Simulation summary

[r2SCAN] Ra2AcSbO6 (Fm-3m): conventional cell volume = 695.6 Å³, number of atoms in the cell = 40
[r2SCAN] La2Bi4O9 (lanthanum bismuth oxide) (C2): unit cell volume = 506.1 Å³, number of formula units Z = 2
[PBE+D3(BJ)] CaH2O2 (P-3m1): unit-cell volume = 53.03 Å³, number of atoms in the cell = 5
[r2SCAN] Hf4FeAl2O (hafnium iron aluminum oxide) (P-3m1) (remark: doubtful): cell volume (Z = 1) = 134.0 Å³
[PBE+U] V2In3O9 (vanadium indium oxide) (P21): unit cell volume (28 atoms) = 355.9 Å³
[r2SCAN] NiPd5S (nickel palladium sulfide) (P4/mmm): unit cell volume (7 atoms) = 103.8 Å³
[r2SCAN-L] c-Zr3N4 (I-43d): volume of the conventional unit cell = 311.1 Å³, number of formula units Z = 4
[HSE06] Na4ZnSb2 (sodium zinc antimonide) (R-3m): unit cell volume (hexagonal axes) = 685.5 Å³, number of formula units Z = 3, volume per atom = 32.64 Å³
[LDA] ZnGeO3 (Amm2): volume of the conventional unit cell (10 atoms) = 138.8 Å³
[PBEsol] RbCl (F-43m): unit cell volume = 386.5 Å³, number of formula units Z = 4
[PBEsol] KYHf2Se6 (Amm2): cell volume V (Z = 2) = 555.5 Å³
[PBEsol] ZrCoNiSi2 (zirconium cobalt nickel silicide) (I-4m2): volume of the unit cell (10 atoms) = 133.0 Å³